LaPd$_{3}$PtB (lanthanum palladium platinum boride) in #191 by r²SCAN → energy above hull 34 meV/atom, cohesive energy 5.39 eV/atom, states at Fermi level 0.28 per eV per atom, unenhanced Sommerfeld coefficient 4.02 mJ/(mol K²), density 11.11 g/cm³, formation energy with spin-orbit coupling -0.695 eV/atom
La$_{2}$InSi$_{2}$ (lanthanum indium silicide) in #55 by ab initio molecular dynamics (r2SCAN, at a learned potential's melting point) → heat of fusion by ab initio dynamics 133.5 kJ/mol, change of volume on melting 7.1 %, volume of the crystal at the calculated melting point, by ab initio dynamics 27.46 Å³ per atom, density of the melt at the calculated melting point, by ab initio dynamics 5.07 g/cm³, density of states at the Fermi level of the melt at the calculated melting point, by ab initio dynamics 0.63 per eV and atom
Y2ScRu3 in Cmmm by r²SCAN → energy above hull 49 meV/atom, cohesive energy 5.55 eV/atom, states at Fermi level 0.68 per eV per atom, unenhanced Sommerfeld coefficient 9.66 mJ/(mol K²), density 7.90 g/cm³
Ce$_{4}$Ge$_{5}$Si$_{2}$ in #10 by r²SCAN → energy above hull 5 meV/atom, cohesive energy 4.81 eV/atom, states at Fermi level 0.50 per eV per atom, unenhanced Sommerfeld coefficient 12.9 mJ/(mol K²), density 6.56 g/cm³
Fe10Al6B in P-31m by r²SCAN → energy above hull 122 meV/atom, cohesive energy 4.50 eV/atom, states at Fermi level 0.54 per eV per atom, unenhanced Sommerfeld coefficient 21.6 mJ/(mol K²), density 5.84 g/cm³
Sc$_{2}$Co$_{21}$B$_{6}$ (scandium cobalt boride) in #225 by r²SCAN → isochoric heat capacity (50 K) 84 J/(mol K), isochoric heat capacity (100 K) 302 J/(mol K), isochoric heat capacity (200 K) 531 J/(mol K), isochoric heat capacity (298 K) 618 J/(mol K), isochoric heat capacity (600 K) 693 J/(mol K), isochoric heat capacity (1000 K) 713 J/(mol K)
TaFeB$_{4}$ (tantalum iron boride) in #191, (11$\bar{2}$0) facet, 4.6 Å film by PBEsol+DMFT → electronic heat capacity coefficient γ 41.772 mJ/(mol K²)
C$_{4}$H$_{4}$Li$_{2}$O$_{6}$ in #20 by r2SCAN+rVV10 → vibrational entropy (50 K) 14 J/(mol K), vibrational entropy (100 K) 46 J/(mol K), vibrational entropy (200 K) 115 J/(mol K), vibrational entropy (298 K) 178 J/(mol K), vibrational entropy (600 K) 341 J/(mol K), vibrational entropy (1000 K) 498 J/(mol K)
GaBF$_{4}$ in #62 by r²SCAN → isochoric heat capacity (50 K) 52.2 J/(mol K), isochoric heat capacity (100 K) 71.4 J/(mol K), isochoric heat capacity (200 K) 93.6 J/(mol K), isochoric heat capacity (298 K) 109.8 J/(mol K), isochoric heat capacity (600 K) 133.8 J/(mol K), isochoric heat capacity (1000 K) 143.4 J/(mol K)
intermetallic LaFeIrSn$_{2}$ in #119 by PBEsol+DMFT (remark: not the ground state) → electronic heat capacity coefficient γ 33.790 mJ/(mol K²)
hexagonal Gd3ZnAlS7 in P6_3 by r²SCAN → isochoric heat capacity (50 K) 78 J/(mol K), isochoric heat capacity (100 K) 163 J/(mol K), isochoric heat capacity (200 K) 244 J/(mol K), isochoric heat capacity (298 K) 270 J/(mol K), isochoric heat capacity (600 K) 292 J/(mol K), isochoric heat capacity (1000 K) 296 J/(mol K)
Y$_{8}$P$_{3}$S$_{4}$ in #12 by r²SCAN → energy above hull 17 meV/atom, cohesive energy 5.67 eV/atom, states at Fermi level 0.36 per eV per atom, unenhanced Sommerfeld coefficient 12.8 mJ/(mol K²), density 4.49 g/cm³
Sr$_{2}$NiSbN in #123 by r²SCAN → energy above hull 65 meV/atom, cohesive energy 3.91 eV/atom, states at Fermi level 0.32 per eV per atom, unenhanced Sommerfeld coefficient 3.80 mJ/(mol K²), density 5.36 g/cm³, formation energy with spin-orbit coupling -0.793 eV/atom
intermetallic CoPdAl$_{2}$ in #225 by a learned potential, quasi-harmonic to first order, at constant pressure, without any electrons' part, on a structure that the potential relaxed and DFT didn't → heat capacity at constant pressure at 300 K by a learned potential 92.0 J/(mol K)
intermetallic Zn$_{5}$Ga in #65 by r²SCAN → energy above hull 52 meV/atom, cohesive energy 1.65 eV/atom, states at Fermi level 0.30 per eV per atom, unenhanced Sommerfeld coefficient 4.26 mJ/(mol K²), density 7.40 g/cm³
intermetallic LaInSnBi in #47 by r2SCAN+rVV10 → energy above hull 24 meV/atom, cohesive energy 3.85 eV/atom, states at Fermi level 0.47 per eV per atom, unenhanced Sommerfeld coefficient 4.44 mJ/(mol K²), density 8.53 g/cm³, formation energy with spin-orbit coupling -0.627 eV/atom
Ta$_{8}$N (tantalum nitride) in #136 by r²SCAN → energy above hull 7 meV/atom, cohesive energy 7.95 eV/atom, states at Fermi level 0.71 per eV per atom, unenhanced Sommerfeld coefficient 15.03 mJ/(mol K²), density 16.22 g/cm³, formation energy with spin-orbit coupling -0.348 eV/atom
intermetallic Hf$_{4}$PtPd in #123 by PBEsol+DMFT → electronic heat capacity coefficient γ 7.878 mJ/(mol K²)
Hf3NiPt2 in Cmcm by r2SCAN, harmonic → ratio of the lowest phonon gap's upper edge to its lower (1 if there is no gap) by r2SCAN 1.1, zero-point energy by r2SCAN 22.9 meV per atom, vibrational entropy at 298 K by r2SCAN 240.6 J/(mol K)
Ca4Au3Si in Pmm2 by r²SCAN → energy above hull 58 meV/atom, cohesive energy 3.64 eV/atom, states at Fermi level 0.53 per eV per atom, unenhanced Sommerfeld coefficient 10.08 mJ/(mol K²), density 6.48 g/cm³, formation energy with spin-orbit coupling -0.743 eV/atom
Ti2FeCo2 in Immm, +2% uniaxial strain along [001] by PBEsol+DMFT → electronic heat capacity coefficient γ 38.635 mJ/(mol K²)
La$_{2}$P$_{3}$N$_{7}$ in #15 by r²SCAN → isochoric heat capacity (50 K) 23 J/(mol K), isochoric heat capacity (100 K) 66 J/(mol K), isochoric heat capacity (200 K) 136 J/(mol K), isochoric heat capacity (298 K) 185 J/(mol K), isochoric heat capacity (600 K) 256 J/(mol K), isochoric heat capacity (1000 K) 282 J/(mol K)
intermetallic La$_{2}$RuCo$_{3}$(10$\bar{1}$0) slab in #194, 4.4 Å film by PBEsol+DMFT → electronic heat capacity coefficient γ 83.52 mJ/(mol K²)
intermetallic BaCa$_{2}$LaAu$_{4}$ in #166 by r²SCAN → energy above hull 51 meV/atom, cohesive energy 3.78 eV/atom, states at Fermi level 0.56 per eV per atom, unenhanced Sommerfeld coefficient 10.56 mJ/(mol K²), density 8.73 g/cm³, formation energy with spin-orbit coupling -0.801 eV/atom